Within r²SCAN+rVV10, GaPbO2Cl (P21/m, #11) is found to have a unit cell volume (Z = 2) of 183.9 Å³.
Sn2SrN2 (R-3m, #166) was studied in r²SCAN+D3(BJ), where its unit cell volume (hexagonal axes) equals 289.6 Å³ and its number of atoms in the cell equals 15.
Within DFT (PBE), breithauptite (NiSb) is found to have a unit cell volume of 70.71 Å³ and a number of formula units Z of 2.
Within r2SCAN meta-GGA, Nb4Ba3O12 (Im-3m, #229) is found to have a unit cell volume of 532.0 Å³ and a number of atoms in the cell of 38.
Within BLYP, CaAuCuGe2 (I-4m2) is found to have a unit cell volume of 209.0 Å³, a number of formula units Z of 2 and a volume per atom of 20.90 Å³.
Within DFT (PBEsol), AuRhMg4 (P2/m, #10) is found to have a unit cell volume of 105.4 Å³, a number of formula units Z of 1 and a volume per atom of 17.57 Å³.
Within r2SCAN meta-GGA, Sc2CCl (P63/mmc, #194) is found to have a unit cell volume (Z = 2) of 126.1 Å³.
Ir6Mn6Hf (Cmmm, #65) was studied in r2SCAN meta-GGA, where its unit cell volume equals 753.5 Å³ and its number of atoms in the cell equals 52.
Hf2CN (Pmmn) was studied in PET-MAD-S 1.6 (machine-learned potential), where its unit cell volume (8 atoms) equals 96.77 Å³ and its volume per atom equals 12.10 Å³.
ordered Zr0.5Ti0.5O2 (C2/m, #12) was studied in DFT (PBEsol), where its unit cell volume (24 atoms) equals 306.0 Å³ and its volume per atom equals 12.75 Å³.
NiK2Sb2 (Cmcm, #63) was studied in r²SCAN+rVV10, where its unit cell volume equals 606.8 Å³ and its number of formula units Z equals 4.
Al6NiCo (R3m, #160) was studied in DFT (PBEsol), where its unit cell volume (hexagonal axes) equals 343.7 Å³ and its number of atoms in the cell equals 24.
Within MACE-MPA-0 (machine-learned potential), Sn2Pd3Co3 (R3m, #160) is found to have a unit cell volume (hexagonal axes) of 360.7 Å³ and a number of formula units Z of 3.
Ag3Au4In2 (C2/m) was studied in r2SCAN meta-GGA, where its unit cell volume equals 328.5 Å³ and its number of atoms in the cell equals 18.
zinc-blende MgSe (F-43m) was studied in HSEsol, where its unit cell volume equals 207.5 Å³ and its number of formula units Z equals 4.
Al3Au4Ti (P4/mmm, #123) was studied in N12, where its unit cell volume equals 129.6 Å³ and its number of atoms in the cell equals 8.
Within DFT-LDA, Al2GaP3 (Cc, #9) is found to have a unit cell volume (Z = 4) of 482.0 Å³.
HfZr5N6 (P-62m) was studied in TM, where its unit cell volume equals 156.9 Å³ and its number of atoms in the cell equals 12.
LiCa2La3Co3Cu3 (C2) was studied in PET-OMat-S (machine-learned potential), where its unit cell volume equals 521.0 Å³ and its number of atoms in the cell equals 24.
MgHfIr2 (Immm) was studied in DFT (PBEsol), where its unit cell volume (Z = 2) equals 126.3 Å³.
Ga2PAs (Pmn21, #31) was studied in DFT (PBEsol), where its unit cell volume equals 170.6 Å³, its number of formula units Z equals 2 and its volume per atom equals 21.32 Å³.
Within r²SCAN+rVV10, (C6H10O4N2)Cl2 (P-1, #2) is found to have a unit cell volume of 223.9 Å³ and a number of atoms in the cell of 24.
Within PET-MAD-S 1.6+D3(BJ) (machine-learned potential), Na4AlGa3P4H4 (Cm) is found to have a unit cell volume of 536.3 Å³ and a number of formula units Z of 2.
Within PW91, Ni2FeMn (Pmmm, #47) is found to have a unit cell volume (4 atoms) of 45.99 Å³.
Within PBE+D3(BJ), ordered Sn0.5Ge0.5S0.5Se1.5 (P3m1, #156) is found to have a unit cell volume of 139.0 Å³ and a number of atoms in the cell of 6.
Within r2SCAN meta-GGA, cubic BaF2 (Fm-3m) is found to have a unit cell volume of 237.7 Å³ and a number of atoms in the cell of 12.
Cu2NiCo (Pmmm, #47) was studied in DFT (PBEsol), where its unit cell volume (Z = 1) equals 43.47 Å³.
PbSiO4 (P2221, #17) was studied in r²SCAN+rVV10 (remark: doubtful: it relaxed to a cell whose proportions differ from the given one's by over 8%), where its unit cell volume equals 198.5 Å³ and its number of formula units Z equals 2.
Within PET-OMat-S (machine-learned potential), ordered Mo0.5W0.5O3 (Amm2, #38) is found to have a unit cell volume of 229.8 Å³ and a number of atoms in the cell of 16.
AuAgSrSiTe3Se (P1, #1) was studied in DFT (PBEsol), where its unit cell volume (Z = 1) equals 228.4 Å³ and its volume per atom equals 28.55 Å³.
Sc3CsF10 (Pmma, #51) was studied in r2SCAN meta-GGA, where its unit cell volume (28 atoms) equals 415.2 Å³.
Within r²SCAN+rVV10, InAg2KCl6 (R3, #146) is found to have a unit cell volume (hexagonal axes) of 768.9 Å³ and a number of atoms in the cell of 30.